Computed values

[DFT (PBEsol)] intermetallic Ni₃Pt₄Al (I4/mmm): current-weighted electron mean free path at 300 K = 11 nm, spin polarisation of the current towards the majority spin = 40 %